Calculated properties

Mn2Hf3O8 [No. 166]; DFT (PBE); volume of the conventional unit cell (hexagonal axes, Z = 3) 521.4 Å³
ScBiO3 [No. 14]; DFT (PBEsol); volume of the conventional unit cell 274.1 Å³; number of formula units Z 4
Zr2PtH2 [I4/mmm]; vdW-DF2; volume of the conventional unit cell (Z = 2) 140.4 Å³
MgPt2P [No. 62]; r2SCAN meta-GGA; volume of the conventional unit cell (16 atoms) 251.4 Å³
CoPdP [No. 129]; r2SCAN meta-GGA; volume of the conventional unit cell (Z = 2) 74.46 Å³; volume per atom 12.41 Å³
RbP7 [No. 57]; r2SCAN+rVV10; volume of the conventional unit cell 790.4 Å³; number of formula units Z 4
La3YO6 [Cm]; HISS; volume of the conventional unit cell 311.5 Å³; number of atoms in the cell 20
Co5Pt4 [I4/mmm]; r2SCAN meta-GGA; volume of the conventional unit cell (Z = 2) 234.4 Å³
ilmenite-type NaNbO3 [No. 148]; r2SCAN meta-GGA; volume of the conventional unit cell (hexagonal axes) 384.0 Å³; number of formula units Z 6
SrMnNiAs2 [No. 119]; r2SCAN meta-GGA; volume of the conventional unit cell (Z = 2) 197.9 Å³
ZnBe4(CN2)5 [No. 82]; r2SCANh; volume of the conventional unit cell (Z = 2) 399.6 Å³
ordered CdS0.5Se0.5 [No. 156]; PET-OMAD-S+D3(BJ) (machine-learned potential); volume of the conventional unit cell (4 atoms) 102.4 Å³